[DFT-r2SCAN] SrSiN2 (P2_1/c, #14): ion-clamped dielectric constant = 4.43, ε_ionic = 10.1, refraction index = 2.10, n_max − n_min = 0.050, optical reflectivity at photon energies below E_g = 0.127, electronic polarizability = 7.01 Å³ per formula unit
[HSE06+SOC] ZnSiAsP (I2_12_12_1, #24), positive charge carriers (holes): absolute Seebeck coefficient S(T = 600 K) at doping level N = 1e+18 cm⁻³ = 596 μV K⁻¹, absolute Seebeck coefficient S(T = 600 K) at doping level N = 1e+19 cm⁻³ = 401 μV K⁻¹, absolute Seebeck coefficient S(T = 600 K) at doping level N = 1e+20 cm⁻³ = 222 μV K⁻¹, absolute Seebeck coefficient S(T = 600 K) at doping level N = 1e+21 cm⁻³ = 94 μV K⁻¹
[DFT-r2SCAN] sinoite (Si2ON2): direction-averaged coefficient of linear thermal expansion (CLTE) at 300 K = 1.1 ppm/K, mean CLTE, 300 K to 1000 K = 2.6 ppm/K, fully quasi-harmonic thermal expansion coefficient at 300 K = 1.1 ppm/K, average Gruneisen parameter at 300 K = 0.25, thermal pressure slope α_V·K_T at 300 K = 0.47 MPa/K, ΔV_ZP/V_static = 0.72 % of volume [expt.: linear thermal expansion coefficient 4.3 10⁻⁶/K (ceramic, 298 to 1273 K)]
[DFT-r2SCAN] Cu5Zn4 (I4/mmm, #139): width of the hyperbolic frequency range = 0.00 eV, mean interband ε″ (800–2500 nm) = 4.9
[DFT-PBEsol] TaNbN (Cm, #8), ε_biax = -0.75% in the (001) plane: mean atomic volume = 13.0 Å³/atom
[DFT-r2SCAN] PaFeAl2 (Cmcm, #63): incompressibility = 111 GPa
[DFT-r2SCAN] YScO2Se (P2_1/m, #11): bulk/shear modulus ratio = 2.12, longitudinal wave velocity = 5.54 km s⁻¹, S-wave velocity V_S = 2.98 km s⁻¹, average sound speed v_avg = 3.33 km s⁻¹, θ_Debye = 384 K, minimal lattice thermal conductivity (k_min) = 0.96 W m-1 K-1
[DFT-HSE06] Ce2Br5 (P21/m): largest absolute integrated magnetization in any Ce atomic sphere = 1.18 Bohr magnetons
[DFT-r2SCAN] Bi3InMo2O12 (C2/c, #15): mean Bader charge on bismuth atoms = 2.06 e, mean Bader charge on indium atoms = 1.98 e, mean Bader charge on molybdenum atoms = 2.73 e, mean Bader charge on oxygen atoms = -1.13 e
[DFT-r2SCAN] LaAgBiO (P4/nmm, #129): mean Bader charge on lanthanum atoms = 1.96 e, mean Bader charge on silver atoms = -0.02 e, mean Bader charge on bismuth atoms = -0.58 e, mean Bader charge on oxygen atoms = -1.36 e
[r2SCAN shifted to the HSE06 gap] Na2Ag2NpS4 (C2/m): principal refractive index at 589 nm (axis nearly normal to the ab plane) = 2.39, b-axis refractive index at 589 nm = 2.61, refractive index at 589 nm in a direction 7° from the a axis = 2.83
[DFT-r2SCAN] Mg15Zr (P-6m2, #187): mean Bader charge on magnesium atoms = 0.41 e, mean Bader charge on zirconium atoms = -6.15 e
[DFT-r2SCAN] TiNiAg (I4mm, #107): modulus of the nickel nuclear quadrupole coupling e²Qq/h = 11.2 MHz, highest nuclear quadrupole resonance frequency of nickel = 5.61 MHz, electric field gradient V_zz at Ag = -4.32 ×10²¹ V/m², EFG asymmetry parameter η at the Ag site = 0.00
[SevenNet-0 (machine-learned potential)] TaNbGe (Fmmm, #69): lowest q = 0 optical phonon frequency ν_opt (minus sign if imaginary) = 61.39 cm^-1
[DFT-r2SCAN] Sc4IrZnGa2 (R-3m): reflectance at 450 nm = 46 %, reflectance at 550 nm = 48 %, reflectance at 633 nm = 49 %, reflectance at 650 nm = 50 %
[DFT-r2SCAN] NiPtAg2O4 (P2/m, #10), under uniaxial strain of -3% in the [010] direction: lowest q = 0 optical phonon frequency ν_opt (minus sign if imaginary) = 10.39 cm^-1
[r2SCAN+U+rVV10] Mn2PdO6 (P-31m): rms atomic displacement of manganese per Cartesian direction at 0 K = 0.036 Å, rms atomic displacement of palladium per Cartesian direction at 0 K = 0.030 Å, rms atomic displacement of oxygen per Cartesian direction at 0 K = 0.051 Å
[r2SCAN+U+rVV10] CoC4O4·6H2O (P2_1/c, #14): average volume of cobalt atoms by Bader partitioning = 9.3 Å³, average volume of hydrogen atoms by Bader partitioning = 1.6 Å³, average volume of carbon atoms by Bader partitioning = 8.6 Å³, average volume of oxygen atoms by Bader partitioning = 16.2 Å³
[r2SCAN+U] ZnCoF4 (P2_1/c, #14): G-modulus = 36.4 GPa, elastic modulus (E) = 99.0 GPa, Poisson's ratio σ = 0.36, theoretical density = 4.77 g/cm3, B = 114 GPa, A_U = 2.7
[DFT-PBEsol] CsKLi2Te2 (P-3m1, #164): electron effective mass m* = 0.25 mₑ
[r2SCAN+rVV10] R-3m MgCN2(11-20) on P42/mnm SnO2(101), fit 3: work per unit area to separate the interface into two free surfaces = 1.10 J/m2, shortest distance across the interface = 2.00 Å, interface dipole barrier = -1.25 eV
[DFT-r2SCAN] Sr2Pd6SnAs (R-3m, #166), 119Sn Mössbauer spectroscopy: Sn isomer shift relative to CaSnO3 or SnO2 = 1.57 mm/s, QS(Sn) = 2.12 mm/s, electric field gradient V_zz at Sn = -25.6 ×10²¹ V/m², EFG asymmetry parameter η at the Sn site = 0.00
[DFT-r2SCAN] Sc3Au3Sb4 (I-43d, #220): G-modulus = 35 GPa, elastic modulus (E) = 93 GPa
[r2SCAN+SOC] MgNb2O6 (P4_2/mnm, #136), positive charge carriers (holes): absolute Seebeck coefficient S(T = 900 K) at doping level N = 1e+18 cm⁻³ = 720 μV K⁻¹, absolute Seebeck coefficient S(T = 900 K) at doping level N = 1e+19 cm⁻³ = 522 μV K⁻¹, absolute Seebeck coefficient S(T = 900 K) at doping level N = 1e+20 cm⁻³ = 325 μV K⁻¹, absolute Seebeck coefficient S(T = 900 K) at doping level N = 1e+21 cm⁻³ = 145 μV K⁻¹